Calculated properties

When InYb2Ge2 [P4/mbm, #127] is calculated with r²SCAN, the CIELAB lightness L* is 76, the a* is -1, the b* (CIELAB color) is -2 and the CIELAB chroma C* is 2.
We ran r²SCAN on Ga2Ru3Y5 [I2_13, #199] and found that its CIELAB lightness L* is 77, its a* is 0.00, its b* (CIELAB color) is -2 and its CIELAB chroma C* is 2.